Computed values

Compound  Space group  System  Theory  Remark  Result
tetragonal Cu2ZnO4  I41/amd, tetragonal  -  r2SCAN+U  -  elastic shear modulus 40 GPa; modulus of elasticity in tension 106 GPa
perovskite manganese metastannate  Pnma, orthorhombic  -  r2SCAN+U  -  E above hull 28 meV/atom; crystallographic density Dx 6.41 g cm⁻³; heat of formation with spin-orbit effects included -1.950 eV per atom
tetragonal MgHgSe2  P-4m2, tetragonal  at 300 K  r2SCAN+rVV10  -  frequency at which the normalised accumulated lattice thermal conductivity reaches 50% 47 cm^-1; frequency at which the normalised accumulated lattice thermal conductivity reaches 90% 95 cm^-1
tetragonal VMo2  I4/mmm, tetragonal  -  r²SCAN  -  minimum vanadium–molybdenum bond distance d_min 2.67 Å
tetragonal Pt8Ga  I4/mmm, tetragonal  (110) face, 11.7 Å film  HSE06  doubtful: it includes the strain energy of another functional's geometry  E_surf 1.95 J m⁻²
tetragonal LaEuH5  I41md, tetragonal  -  r²SCAN  -  real part of the dielectric constant at a wavelength of 633 nm 5.4; absorptive part ε2 of the complex permittivity for 633 nm light 2.2
monoclinic IrRh5Al8  P2/m, monoclinic  -  PET-MAD-S 1.6 (machine-learned potential)  -  K0 159 GPa
VTc2O6  P42/mnm  -  r2SCAN+U  -  volume 10.6 Å³ per atom
GaNbO4  C2/m  F on O's site, site 4i at 0.14 0 0.02  HSE06  further charges may be stable  donor level (+/0) above Ev 4.00 eV; donor level (+/0) below Ec 1.12 eV
tetragonal Li2TiF6 (lithium hexafluorotitanate)  P42/mnm, tetragonal  valence-band holes  HSE06 with spin–orbit coupling  -  Seebeck coefficient (1e+18 cm⁻³ doping, 600 K) 754 μV/K; Seebeck coefficient (1e+19 cm⁻³ doping, 600 K) 556 μV/K; Seebeck coefficient (1e+20 cm⁻³ doping, 600 K) 360 μV/K; Seebeck coefficient (1e+21 cm⁻³ doping, 600 K) 177 μV/K
orthorhombic La4IrTe3  Cmmm, orthorhombic  -  r2SCAN+rVV10  -  number of 5s electrons per tellurium atom in filled states 1.6; Te 5s-band center vs. EF (occupied states) -11.77 eV; number of 5p electrons per tellurium atom in filled states 4.4; Te 5p-band center vs. EF (occupied states) -3.50 eV
amorphous SiO2/largely crystalline HfO2 with an oxide layer of 75% W and 25% Lu  -  -  r²SCAN  a learned potential made the glass  change in threshold voltage -0.038 V; Δt (thickness added to the stack) 3.930 Å; energy per cation with respect to the bulk crystalline oxide 0.058 eV